Computed values

Compound	Symmetry	Theory	Result	experiment
tetragonal Na<sub>2</sub>PtPb<sub>4</sub>	P4/mmm, no. 123	r2SCAN	theoretical density 9.39 g/cc; cohesive energy per atom 2.95 eV atom⁻¹; DOS(E<sub>F</sub>) 0.39 per eV per atom	-
rhombohedral Zr<sub>3</sub>TaMoC<sub>5</sub>	R3m, no. 160	r2SCAN	theoretical density 8.45 g/cc; cohesive energy per atom 7.62 eV atom⁻¹; DOS(E<sub>F</sub>) 0.29 per eV per atom	-
rhombohedral HfZrO<sub>2</sub>S<sub>2</sub>	R-3m, no. 166	r²SCAN+rVV10	theoretical density 6.10 g/cc; decomposition energy (negative if stable) 72 meV per atom; cohesive energy per atom 6.86 eV atom⁻¹	-
orthorhombic KAg<sub>4</sub>F<sub>4</sub>	Cmmm, no. 65	r2SCAN	theoretical density 6.39 g/cc; decomposition energy (negative if stable) 0 meV per atom; cohesive energy per atom 3.21 eV atom⁻¹; DOS(E<sub>F</sub>) 0.08 per eV per atom	-
trigonal BaMg<sub>2</sub>Sb<sub>2</sub>	P-3m1, no. 164	PBE	theoretical density 4.34 g/cc; cohesive energy per atom 2.84 eV atom⁻¹	density = 4.47 g/cm³ (Al2CaSi2 type, X-ray density)
cubic Rb<sub>2</sub>AgScF<sub>6</sub>	Fm-3m, no. 225	r2SCAN	theoretical density 4.24 g/cc; decomposition energy (negative if stable) -19 meV per atom; cohesive energy per atom 4.56 eV atom⁻¹	-
hexagonal ScPtIn	P-62m, no. 189	r2SCAN	theoretical density 10.10 g/cc; decomposition energy (negative if stable) -27 meV per atom; cohesive energy per atom 5.05 eV atom⁻¹; DOS(E<sub>F</sub>) 0.75 per eV per atom	-
orthorhombic WIrBeB<sub>3</sub>	Pmc2<sub>1</sub>, no. 26	r2SCAN	theoretical density 11.97 g/cc; cohesive energy per atom 6.44 eV atom⁻¹; DOS(E<sub>F</sub>) 0.16 per eV per atom	-
monoclinic CsSb<sub>3</sub>Te<sub>2</sub>	Cm, no. 8	r²SCAN+rVV10	theoretical density 5.71 g/cc; cohesive energy per atom 2.71 eV atom⁻¹	-
orthorhombic CsFeO<sub>2</sub>	Ima2, no. 46	r²SCAN+U	theoretical density 4.89 g/cc	-
Ba2CdTeO6	Fm-3m	r2SCAN	theoretical density 6.91 g/cc; decomposition energy (negative if stable) -67 meV per atom; cohesive energy per atom 4.62 eV atom⁻¹	-
orthorhombic CaNi<sub>5</sub>GaSi<sub>2</sub>	Cmcm, no. 63	r2SCAN	theoretical density 6.05 g/cc; cohesive energy per atom 4.69 eV atom⁻¹; DOS(E<sub>F</sub>) 0.47 per eV per atom	-